{"formula": "Mn₃Al₁₀", "sg": "P6₃/mmc, No. 194", "case": "substitutional silver on the manganese site (Ag_{Mn}), on 1 of 6 sublattice sites", "xc": "r²SCAN", "remark": "doubtful", "ΔE_sub [eV]": 1.48}
{"formula": "Rb₂LiAsO₄", "sg": "P2₁, No. 4", "case": "substitutional barium on the rubidium site (Ba_{Rb}) (7-fold site), on 1 of 8 sublattice sites", "xc": "HSE", "ΔE_sub [eV]": -0.03}
{"formula": "In3N2P", "sg": "Cc", "case": "Ge substituting for P, 1 in 6", "xc": "r2SCAN+D3(BJ)-ATM", "remark": "doubtful: it includes the strain energy of another functional's geometry", "ΔE_sub [eV]": 1.88}
{"formula": "chalcopyrite zinc tin arsenide", "case": "substitutional cobalt on the zinc site (Co_{Zn}), on 1 of 10 sublattice sites", "xc": "LDA", "remark": "doubtful: it includes the strain energy of another functional's geometry", "ΔE_sub [eV]": 1.72}
{"formula": "Hf₂ZrIrAu₂Al₃", "sg": "Amm2, No. 38", "case": "substitutional titanium on the zirconium site (Ti_{Zr}), on 1 of 4 sublattice sites", "xc": "PET-OMat-S (machine-learned potential)", "ΔE_sub [eV]": 0.57}
{"formula": "ordered TaW₀.₅Mo₀.₅Se₄", "sg": "P3m1, No. 156", "case": "substitutional iodine on the selenium site (I_{Se}) (site 1 of 8), on 1 of 24 sublattice sites", "xc": "HSE06+D3(BJ)", "ΔE_sub [eV]": 0.02}
{"formula": "BaAuZn₂Ge", "sg": "I4mm, No. 107", "case": "substitutional cadmium on the gold site (Cd_{Au}), on 1 of 5 sublattice sites", "xc": "PET-MAD-S 1.6 (machine-learned potential)", "ΔE_sub [eV]": 0.84}
{"formula": "wurtzite indium arsenide", "sg": "P6₃mc, No. 186", "case": "substitutional cadmium on the indium site (Cd_{In}), on 1 of 18 sublattice sites", "xc": "r²SCAN", "remark": "doubtful", "ΔE_sub [eV]": 0.88}